Computed values

formula  symmetry  functional  result
Gd2TiO5  Pnma  r2SCAN  u_rms(O) along a at 298 K 0.082 angstrom; square root of the b-axis mean-square displacement of O at 298 K 0.075 angstrom; u_rms of O along c at 298 K 0.084 angstrom
Zr₄O₅N₂  I4cm, No. 108  r2SCAN  C11 439 GPa; C12 129 GPa; C13 123 GPa; C33 426 GPa; C44 92.5 GPa; C66 98.4 GPa
Mn₂₄HfSi₇O₃₂F₁₆  Cm, No. 8  r²SCAN+U  computed bandgap 2.96 eV
strontium copper fluoride SrCuF₆  P-1, No. 2  r²SCAN and HSE06  optical dielectric constant 3.50; phonon contribution to the static permittivity 6.45; refraction index 1.87; optical anisotropy Δn 0.247; normal-incidence reflectivity from ε∞ 0.092; optical polarizability 10.5 Å³ per formula unit